Computed values

P at the S position (P_S) in Al5Ag3S9 (space group P1) was studied in r²SCAN+rVV10, against HSE06's band edges, where its E_C − E_D equals 2.68 eV, its dopant acceptor level above the VBM equals 1.22 eV and its ionization energy of the deepest defect level, measured from the nearer band edge equals 1.22 eV.
Li at the Zn position (Li_Zn) in Zn2CdS3 (space group Cmc2_1) was studied in r²SCAN, against HSE06's band edges (remark: with a trapped carrier that spread in a larger cell), where its E_C − E_D equals 2.77 eV.
Within r²SCAN, against HSE06's band edges, an O interstitial (O_i) in wurtzite BeO is found to have an E_C − E_D of 8.25 eV, a defect acceptor level above the valence band edge of 5.71 eV and an ionization energy of the deepest defect level, measured from the nearer band edge of 3.87 eV.
Cr on In's site in AgHg2InS4 (space group Cm) was studied in r²SCAN+rVV10, against HSE06's band edges, where its E_C − E_D equals 0.26 eV, its ionization energy of the deepest defect level, measured from the nearer band edge equals 0.26 eV, its defect emission peak energy equals 0.21 eV and its classical carrier capture barrier ΔE_b equals 0.05 eV.
Within r²SCAN+rVV10, against HSE06's band edges, P at an interstitial site (P_i) in Si2Se (space group Cmcm) is found to have an E_C − E_D of 0.45 eV, a defect acceptor level above the valence band edge of 0.31 eV and an ionization energy of the deepest defect level, measured from the nearer band edge of 0.19 eV.
Fe at the Y position (Fe_Y) in Y2Ba3O6 (space group I4/mmm) was studied in r²SCAN, against HSE06's band edges, where its E_C − E_D equals 2.39 eV, its defect acceptor level above the valence band edge equals 3.16 eV, its ionization energy of the deepest defect level, measured from the nearer band edge equals 1.60 eV, its defect emission peak energy equals 1.05 eV and its classical carrier capture barrier ΔE_b equals 0.21 eV.
Within r²SCAN+rVV10, against HSE06's band edges, Zn at an interstitial site (Zn_i) in BiAl2P (space group I-42d) is found to have an E_C − E_D of 0.70 eV and an ionization energy of the deepest defect level, measured from the nearer band edge of 0.70 eV.
Within r²SCAN, against HSE06's band edges, S at an interstitial site (S_i) in Ga5La3O12 (space group Ia-3d) is found to have an E_C − E_D of 2.43 eV, a defect acceptor level above the valence band edge of 3.58 eV and an ionization energy of the deepest defect level, measured from the nearer band edge of 2.34 eV.